formula, symmetry, system, lab value, functional, remark, result
Co2FeAl, Fm-3m, -1% biaxial strain in the (001) plane, -, DFT (LDA), -, volume 10.7 Å³/atom
YRhNpO6, "P-31c, No. 163", -, -, DFT-r2SCAN, -, net magnetization 0.098 T
Cs2SiTe2Se, "C2/m, No. 12", -, -, r2SCAN+rVV10, -, E_hull 1 meV per atom; cohesive energy Ec 3.31 eV atom⁻¹; ρ 4.18 g/cc; energy of formation including the spin-orbit interaction -0.955 eV atom⁻¹
Ba3Ir(CN)3, "P6_3/m, No. 176", for T = 300 K, -, DFT-r2SCAN, -, cutoff frequency for 50% of the phonon heat transport 33 1/cm; cutoff frequency for 90% of the phonon heat transport 89 1/cm
Eu(SO4)F, "Pnma, No. 62", -, -, DFT-r2SCAN, -, zz component of the S electric-field-gradient tensor in its principal axis system 1.69 ×10²¹ V/m²; EFG asymmetry (S) 0.73; magnitude of the S quadrupole coupling constant 2.83 MHz; highest pure quadrupole resonance frequency of sulfur 1.54 MHz; zz component of the F electric-field-gradient tensor in its principal axis system 5.38 ×10²¹ V/m²; EFG asymmetry (F) 0.56
"fcc Pt (110)/tetragonal MnIr (110) stack, fit 3", -, -, -, r2SCAN+rVV10, -, work per unit area to separate the interface into two free surfaces 4.57 J/m2; minimum distance across the interface d_min 2.31 Å; work function of Pt minus that of MnIr 0.523 eV
Mg(NO3)2·2H2O, "P2_1/c, No. 14", "(001) face, top layer O, then half a plane of O and N", -, r2SCAN+rVV10, -, perpendicular relaxation of the outermost oxygen atoms away from the slab's central plane -0.16 Å
lanthanum rhodate, "Pnma, No. 62", "vacancy on the O sublattice (VO), on the 8d position, fractional coordinates 0.2, 0.55, 0.7", -, r2SCAN with HSE06 band edges, further charges may be stable, (0/−1) thermodynamic transition level above the valence band edge 1.44 eV; (0/−1) thermodynamic transition level below the conduction band edge 0.69 eV
Na2Ag2TiSe4, C222, -, -, DFT-r2SCAN, -, ρ 4.368 g/cc; mean nearest-neighbour distance 2.634 Å; length of lattice vector a 5.974 Å; b-axis length 13.16 Å; unit-cell parameter c 6.048 Å; average Na-site bond length (18 nearest neighbors) 3.797 Å
Sr4Hf3O10, "Cmce, No. 64", -, -, r2SCAN shifted to the HSE06 gap, -, refractive index along the a axis at 589 nm 1.98; refractive index at 589 nm for light polarized along b 1.96; refractive index for 589 nm light polarised parallel to the c-axis 1.96
Dy2CdGe2, "P4/mbm, No. 127", -, -, DFT-r2SCAN, -, g(EF) 0.28 per eV per atom
LaRu2Si2N, "I4/mmm, No. 139", "Ge replacing Si (GeSi), 10% Ge substitution", -, HISS, -, DOS within ~0.4 eV of EF 0.151 states/eV per atom
Sc2NiSn6, "Cmmm, No. 65", -, -, DFT-r2SCAN, -, "colour parameter L* 81; CIELAB a* 1; CIELAB b* (+ yellow, − blue) 1; CIELAB chroma 1"
CsReCl6, "R-3m, No. 166", pressurized to 2 GPa, -, TASK, -, DOS within ~0.2 eV of EF 0.536 states/eV per atom; spin polarisation near the Fermi level 100 %; maximum site-projected spin moment 1.918 μ_B
Ba3Sr4O7, Immm, -3.6% uniaxial strain along [001], -, DFT-r2SCAN, -, first-shell Sr bond distance (max.) 2.695 Å; avg. transverse strain εT 0.969 %
LiCa7Ge3H3, "Pnma, No. 62", -, -, DFT-HSE06, -, computed energy band gap 1.24 eV
K2Ba3Cu2Sb2S10, "C2/m, No. 12", electrons, -, r2SCAN+SOC, -, thermopower at 600 K for a doping level of 1e+18 cm⁻³ -671 uV/K; thermopower at 600 K for a doping level of 1e+19 cm⁻³ -473 uV/K; thermopower at 600 K for a doping level of 1e+20 cm⁻³ -278 uV/K; thermopower at 600 K for a doping level of 1e+21 cm⁻³ -99 uV/K
Hg3HfTe2Br6, "P-3m1, No. 164", -, -, r2SCAN+rVV10, -, computed energy band gap 2.72 eV
YMnAl5, "P4/mmm, No. 123", -, -, r2SCAN+SOC, -, magnetic anisotropy constant K 0.096 MJ/m³; MAE 0.076 meV per magnetic atom
YBi2O4Br, "P4/mmm, No. 123", (001) face, -, r2SCAN+rVV10, -, surface IP 6.86 eV
MgGaN, "P4/nmm, No. 129", for T = 300 K, -, DFT-r2SCAN, -, phonon frequency below which 50% of the heat is carried for a grain size of 100 nm 124 1/cm; phonon frequency below which 90% of the heat is carried for a grain size of 100 nm 338 1/cm
tetragonal CuGaS2 (110) on a cubic AlP (110) substrate, -, -, -, r2SCAN+rVV10 with HSE06 band edges, -, valence-band offset (CuGaS2 minus AlP) 0.28 eV
Y4W2Al3C3, "C2/c, No. 15", -, -, DFT-r2SCAN, -, volume 17.6 Å³/atom
LaNi2SnN, "Cmcm, No. 63", -, -, DFT-r2SCAN, -, magnitude of the N quadrupole coupling constant 1.39 MHz; highest pure quadrupole resonance frequency of nitrogen 1.05 MHz
Y3GaO6, "Cmc2_1, No. 36", -, -, "r2SCAN+U, at the ground state's structure", -, predicted Ce³⁺ 5d level position below the host CBM 0.09 eV
SrLa3Al4O12, "P4/mmm, No. 123", -, -, r2SCANh, -, ρ 6.17 g/cc; signed distance to the hull of all other phases (positive above) 42 meV per atom
BaDy2S4, "Pnma, No. 62", for T = 600 K, -, r2SCAN+rVV10, -, lattice thermal conductivity κL of an individual 100 nm crystallite along the a axis 1.0 W m⁻¹ K⁻¹; κL ∥ b (within one 100 nm grain) 2.1 W m⁻¹ K⁻¹; c-axis lattice thermal conductivity of a single 100 nm grain 1.1 W m⁻¹ K⁻¹
CuAuGa2, Imm2, -, -, DFT-r2SCAN, -, "plasma energy 5.97 eV; √⟨v_F²⟩ 9.25 ×10⁵ m/s; ρ·λ 13.8 ×10⁻¹⁶ Ω m²; minimum plasma energy ħω_p 5.48 eV; ωp,max 6.21 eV; resistivity × MFP along the best axis 12.8 ×10⁻¹⁶ Ω m²"
hexagonal gadolinium hydroxide, -, -, density 5.56 g/cm³, DFT-r2SCAN, -, E_hull 0.0 meV per atom; cohesive energy Ec 4.86 eV atom⁻¹; ρ 5.51 g/cc
Sr4Au2N, "I4/mmm, No. 139", -, -, DFT-r2SCAN, -, maximum ρλ over the transport axes 35.6 ×10⁻¹⁶ Ω m²
LiAc2IrO6, "P2_1/c, No. 14", -, -, DFT-r2SCAN, -, net magnetization 0.18 T; spin polarization P at the Fermi energy -100 %
Pm-3m VRh3(111) on P312 SrGeTeO6(11-20), -, -, -, r2SCAN+rVV10 with HSE06 band edges, this method failed a lab check: a barrier's change between two metals on one substrate, electron injection barrier 1.44 eV; hole injection barrier 3.81 eV